Calculated properties

WC-type MoC by DFT (PBEsol) → density of states within about 0.2 eV of the Fermi energy 0.208 states/eV per atom, mean Fermi velocity ⟨vF⟩ 5.781 10⁵ m/s, polarization-averaged intraband plasma energy 4.294 eV, basal-plane Drude plasma energy ħω_p 4.451 eV, Drude ħω_p (c-axis component) 3.961 eV, bulk resistivity × MFP, directional mean 16.10 10⁻¹⁶ Ω m²
MgCdSn₂Se₄ (Cmmm, no. 65), [001] axis strained by +1.6%, remaining dimensions unchanged by DFT (PBE) → density of states within about 0.2 eV of the Fermi energy 0.148 states/eV per atom, strain energy 1.568 meV atom⁻¹, axial stress under uniaxial loading (tensile positive) 1.330 GPa
NbTaW₂ (P4/mmm, no. 123) by DFT-LDA → density of states within about 0.2 eV of the Fermi energy 0.606 states/eV per atom, mean Fermi velocity ⟨vF⟩ 7.692 10⁵ m/s
GaSb, 2D sheet by rev-vdW-DF2 → density of states within about 0.2 eV of the Fermi energy 0.430 states/eV per atom